First-principles data

r2SCAN meta-GGA run on Ti2V2Al (I4/mmm) finished: hull distance = 40 meV per atom, cohesive energy E_c = 4.65 eV per atom, density of states at the Fermi level = 0.83 per eV per atom, bare Sommerfeld coefficient = 9.75 mJ/(mol K²), density = 4.84 g/cm³
r2SCAN meta-GGA run on CrMn3 (P4/mmm) finished: hull distance = 17 meV per atom, cohesive energy E_c = 3.28 eV per atom, density of states at the Fermi level = 0.68 per eV per atom, bare Sommerfeld coefficient = 6.40 mJ/(mol K²), density = 6.17 g/cm³
r2SCAN meta-GGA run on Ti2AuGa (P4/mmm) finished: hull distance = 20 meV per atom, cohesive energy E_c = 4.39 eV per atom, density of states at the Fermi level = 0.56 per eV per atom, bare Sommerfeld coefficient = 5.28 mJ/(mol K²), density = 9.25 g/cm³, formation enthalpy with spin-orbit coupling = -0.503 eV per atom
r2SCAN meta-GGA run on ZrAu4 (I4/m) finished: hull distance = 14 meV per atom, cohesive energy E_c = 4.33 eV per atom, density of states at the Fermi level = 0.30 per eV per atom, bare Sommerfeld coefficient = 3.50 mJ/(mol K²), density = 16.19 g/cm³, formation enthalpy with spin-orbit coupling = -0.471 eV per atom
r2SCAN meta-GGA run on MoCuAl2 (P4/mmm) finished: hull distance = 54 meV per atom, cohesive energy E_c = 4.44 eV per atom, density of states at the Fermi level = 0.29 per eV per atom, bare Sommerfeld coefficient = 2.68 mJ/(mol K²), density = 6.35 g/cm³
r2SCAN meta-GGA run on Nb3Mn2Ru (P4/mmm) finished: hull distance = 85 meV per atom, cohesive energy E_c = 5.42 eV per atom, density of states at the Fermi level = 0.47 per eV per atom, bare Sommerfeld coefficient = 6.66 mJ/(mol K²), density = 9.20 g/cm³
r2SCAN meta-GGA run on CaRu2Ga3 (P6/mmm) finished: hull distance = 50 meV per atom, cohesive energy E_c = 4.26 eV per atom, density of states at the Fermi level = 0.45 per eV per atom, bare Sommerfeld coefficient = 6.30 mJ/(mol K²), density = 7.20 g/cm³
r2SCAN meta-GGA run on InPuOS2 (P4/nmm) finished: hull distance = 0.0 meV per atom, cohesive energy E_c = 4.83 eV per atom, density of states at the Fermi level = 0.41 per eV per atom, bare Sommerfeld coefficient = 4.85 mJ/(mol K²), density = 7.52 g/cm³, formation enthalpy with spin-orbit coupling = -1.950 eV per atom